formula; space group; system; theory; remark; result
BaNi2V2O8; R-3; -; r2SCAN+U; -; "electrons per atom (filled shells, O 2p) 4.9; band centre from the valence band top (filled shells, O 2p) -2.54 eV"
monoclinic Mg2IrGe2; C2/m, no. 12; -; r2SCAN; -; "mean Bader charge (Mg) 1.61 e; mean Bader charge (Ir) -1.93 e; mean Bader charge (Ge) -0.64 e"
monoclinic ZrO2; -; Ti substituting for Zr neighboring N substituting for O; HSE06; shallow levels aren't counted; lowest stable charge -2 e
Ba4Cu2Sc2O9; Fmmm; -; r2SCAN+U; without scattering by spins; "lattice thermal conductivity along a at 300 K by the Boltzmann equation in r2SCAN+U 3.40 W/(m K); lattice thermal conductivity along b at 300 K by the Boltzmann equation in r2SCAN+U 3.44 W/(m K); lattice thermal conductivity along c at 300 K by the Boltzmann equation in r2SCAN+U 2.79 W/(m K); lattice thermal conductivity in its best direction at 300 K by the Boltzmann equation in r2SCAN+U 3.44 W/(m K); mean lattice thermal conductivity with one isotope of each element at 300 K by the Boltzmann equation in r2SCAN+U 3.22 W/(m K)"
P42/mnm NiF2(100) on P-4m2 InGaSb2(100) [zincblende (110)]; -; -; r2SCAN+rVV10; -; "work of separation 0.758 J/m²; shortest distance across 2.06 Å; interface dipole 0.860 eV"
tetragonal Na2MgSnSe4; I-42m, no. 121; -; HSE06; -; computed least direct gap 2.74 eV
monoclinic C10H8CoN14; C2/c, no. 15; -; r2SCAN+rVV10; -; "bulk over shear modulus 4.21; longitudinal sound speed 4.24 km/s; transverse sound speed 1.80 km/s; mean sound speed 2.04 km/s; Debye temperature 271 K; minimum lattice thermal conductivity 0.87 W/(m K)"
Hf0.5Ti0.39Al0.11O1.945 glass; -; -; r2SCAN; a learned potential made the glass; static dielectric constant 21.9
triclinic GdMgFe2O6; P1, no. 1; -; r2SCAN+U; -; formation energy -2.4 eV/atom
hexagonal Zr5CdPb3; P6_3/mcm, no. 193; -; LDA; -; density of states within about 0.4 eV of the Fermi level 0.796 states/eV per atom
HfTa5W6; Immm; -; r2SCAN; -; "states at Fermi level with spin-orbit coupling 0.88 per eV per atom; cohesive energy with spin-orbit coupling 7.46 eV/atom"
cubic Cu2PdIn; F-43m, no. 216; -; r2SCAN; -; "electrons per atom (filled shells, Cu 3d) 9.8; band centre from the Fermi level (filled shells, Cu 3d) -2.90 eV; electrons per atom (filled shells, Pd 4d) 9.4; band centre from the Fermi level (filled shells, Pd 4d) -3.33 eV; electrons per atom (filled shells, In 5s) 1.2; band centre from the Fermi level (filled shells, In 5s) -6.57 eV"